Q: What does DFT (PBEsol) give for Ba$_{3}$O$_{4}$Zn (Amm2, #38) (remark: without LO-TO splitting)?
A: The highest optical phonon frequency at Γ is 481 cm⁻¹.

Q: What does DFT (r2SCAN) give for CaFe2O4-type BaHo$_{2}$O$_{4}$ (remark: without LO-TO splitting)?
A: The highest optical phonon frequency at Γ is 581 cm⁻¹.

Task: estimate the DFT (PBEsol) result for Hf$_{2}$SnTa (Cmcm, #63) (remark: without LO-TO splitting).
Answer: highest optical phonon frequency at Γ 200 cm⁻¹

Q: What does DFT (r2SCAN) give for Rb2SrCdAs2 (P-4m2) (remark: without LO-TO splitting)?
A: The highest optical phonon frequency at Γ is 193 cm⁻¹.